DFT results

Calculations on a (1 1 0)-oriented Heusler Ni₂CuSn surface with the study of adsorption in HSE06+D4 (starting from r2SCAN's structures) yield a ΔE_ads of O (HSE06-D4) of 0.93 eV, a ΔE_ads of N (HSE06-D4) of 0.64 eV and a difference in adsorption energies ΔE_ads(N) − ΔE_ads(O) from D4-corrected HSE06 of -0.29 eV.

With r2SCAN, we obtain for zinc-blende GaN (F-43m) (+0.75% uniaxial strain along [111]) a lowest zone-center optical phonon frequency (negative if imaginary) of 539.2 1/cm, a Tr(κL)/3 at 300 K of 213.8 W/(m·K), a κL perpendicular to c at 300 K of 215.8 W/(m·K), a c-axis phonon thermal conductivity κph at T = 300 K of 209.8 W/(m·K) and a Tr(κL)/3 at 300 K with zero isotopic mass variance of 305.3 W/(m·K). In experiments on GaN (P63mc), the thermal conductivity is 2 W/(cm K) (single crystal, 1e+18 carriers per cm³, in the basal plane, 298 K, n-type, laser flash). In experiments on unstrained GaN (P63mc), the thermal conductivity is 220 W/(m K) and the thermal conductivity is 200 W/(m K) (along c).

With r2SCAN, we obtain for Al₄CSO₃ (Cmc2₁) a volume per atom of 13.5 Å^3/atom.

With r2SCAN, we obtain for CsLaNi₄P₄ (P4/nmm) a Drude plasma frequency for E ∥ a of 4.93 eV, a plasma frequency for light polarized along b of 4.93 eV, a plasma frequency along the c axis of 0.24 eV and a ratio of the second-smallest to the smallest plasma frequency of 16.4.

With r2SCAN, we obtain for Nb3W4Mo4 (C2/m) a L* value of 80, a colour parameter a* of 2, a CIE 1976 b* coordinate of -1 and a colour coordinate C* (CIELAB) of 2.

With r2SCAN+rVV10, we obtain for Ba₃Cu₂Sb₄ (C2/m) an electronic DOS at the Fermi energy of 0.009 per eV per atom.

Calculations on IrIn₂ (Fm3̄m) with PET-OMAD-S (machine-learned potential) yield a volume per atom of 21.2 Å^3/atom.

Calculations on Nb₈Pt (Fmmm) with MACE-MPA-0 (machine-learned potential) yield a bulk modulus B0 of 197 GPa.

With r2SCAN+U+rVV10, we obtain for TlFeBr₅ (P1̄) a dNN(Fe–Br) of 2.32 angstrom and a dNN(Tl–Br) of 2.52 angstrom.

With r2SCAN, we obtain for MgV3O4 (C2/m) a volume per atom of 9.7 Å^3/atom.

With r2SCAN, we obtain for Sc₃PtSi₃ (C2/m) an ε1 at 633 nm of 4.7 and an imaginary part of the dielectric function at 633 nm of 16.

Calculations on KLi2Bi3S6 (C2/m) with r2SCAN yield an electric field gradient (EFG) Vzz at potassium nuclei of -1.49 ×10²¹ V/m², a η of the EFG at K of 0.40, a K NQCC (absolute value) of 2.18 MHz, a K NQR frequency ν_NQR (highest line) of 1.12 MHz, an electric field gradient (EFG) Vzz at lithium nuclei of 0.074 ×10²¹ V/m² and a η of the EFG at Li of 0.96.

With r2SCAN+rVV10, we obtain for the YGe (010)/InTe (111) interface a work of separation of 1.58 J m-2, a shortest distance across the interface of 3.15 angstrom and a work function difference (film minus the substrate) of -2.45 eV.

Calculations on URu₂Rh (P4/mmm) with r2SCAN yield a dNN(Ru–Rh) of 2.80 angstrom and a dNN(U–Ru) of 2.80 angstrom.

With r2SCAN+rVV10, we obtain for TiNbCoSi₂ (C2/m) a ΔHf of -0.76 eV/atom.

Calculations on Ga2TeS (P-3m1) (+6.75% shear strain between [1-100] and [0001]) with PET-OMat-S+D3(BJ) (machine-learned potential) yield a lowest zone-center optical phonon frequency (negative if imaginary) of 11.25 1/cm.

Calculations on ZnGa₂GeN₄ (I4̄2m) with r2SCAN yield an rms displacement of Zn along c at 298 K of 0.072 angstrom, a root mean square atomic displacement (Zn, ⊥ c, 298 K) of 0.067 angstrom, an rms displacement of Ga along c at 298 K of 0.060 angstrom, a root mean square atomic displacement (Ga, ⊥ c, 298 K) of 0.059 angstrom, an rms displacement of Ge along c at 298 K of 0.054 angstrom and a root mean square atomic displacement (Ge, ⊥ c, 298 K) of 0.054 angstrom.

With r2SCAN, we obtain for YScCuZn (F4̄3m) an Y 4d orbital occupancy per atom of 2.6, a mean energy of the filled yttrium 4d states measured from the Fermi level of -1.95 eV, a Sc 3d orbital occupancy per atom of 1.9, a mean energy of the filled scandium 3d states measured from the Fermi level of -1.61 eV, a Cu 3d orbital occupancy per atom of 9.7 and a mean energy of the filled copper 3d states measured from the Fermi level of -3.12 eV.

Calculations on YbPdGa₂ (Cmcm) with r2SCAN yield a Ga 4s orbital occupancy per atom of 1.0, a mean energy of the filled gallium 4s states measured from the Fermi level of -6.62 eV, a Ga 4p orbital occupancy per atom of 2.1 and a mean energy of the filled gallium 4p states measured from the Fermi level of -2.89 eV.

With r2SCAN, we obtain for Ra₂AmOsO₆ (Fm3̄m) an ε1 at 633 nm of 3.2 and an imaginary part of the dielectric function at 633 nm of 1.8.

Calculations on Ga3Al5PAs7 (Pm) with PBE0-1/3 yield a calculated Eg^dir of 3.134 eV and a median energy of optical transitions of 6.428 eV.

Calculations on U2Rh12Si7 (P-3) with r2SCAN yield a mass per unit volume of 10.14 g/cc, an energy above the convex hull of competing phases of 7 meV atom⁻¹, a cohesion energy of 6.10 eV/atom and a Fermi-level density of states of 0.31 per eV per atom.

Calculations on TlTcHBr₆ (P1) with r2SCAN+rVV10 yield a ΔHf of -0.57 eV/atom.

Calculations on a hexagonal La (0001)/Al₄C₃ (0001) stack with r2SCAN+rVV10 with HSE06 band edges (remark: this method failed a lab check: a barrier's change between two metals on one substrate) yield a ΦBn of 0.33 eV and a ΦBp of 1.82 eV.

Calculations on IrIn5 (I4/mcm) with Meep, on r2SCAN yield a wire-grid polarisation extinction ratio for 248 nm light of 23.5 dB and a pass-axis transmittance of the wire grid at 248 nm of 54 %.

With r2SCAN shifted to the HSE06 gap, we obtain for LaScS₃ (Pnma) a calculated blueshift of the absorption onset from the bandgap of 1.46 eV, a photon energy hν at the 10 per micron onset of direct absorption of 2.98 eV, a direct optical absorption coefficient α at λ = 589 nm of 0.21 per μm and a photovoltaic efficiency limit of a 0.5 μm film from direct optical transitions of 6.1 %.

With HSE06, we obtain for Pb₃HfO₈ (Cmmm) a calculated direct band gap of 1.67 eV, a calculated band gap in the presence of spin-orbit coupling of 1.65 eV, a mass per unit volume of 9.51 g/cc and an energy above the convex hull of competing phases of 30 meV atom⁻¹.

With r2SCAN, we obtain for NaScSnO4 (P21/c) a shear modulus G of 72 GPa and a Young's modulus of 182 GPa.

With PET-OMat-S (machine-learned potential), we obtain for Ti₄AgAl₅ (P4/mmm) a bulk modulus B0 of 107 GPa.

Calculations on a (1 0 0)-oriented MnPdO₄ surface (C2/m) (terminated by 2 O over MnPd, from the bulk band edges) with HSE06 yield a surface ionization potential (IP) of 8.94 eV.

Calculations on Srᵢ[0] in SrNi₂Ge (P6₃/mmc) (32-atom supercell) with OFR2 yield an electronic DOS in a window of about ±0.4 eV centered on the Fermi energy of 0.647 states/eV per atom.

With HSE06+D3(BJ), we obtain for Ge2STe3 (Cm) (-0.8% biaxial strain in the (001) plane) a volume per atom of 30.1 Å^3/atom.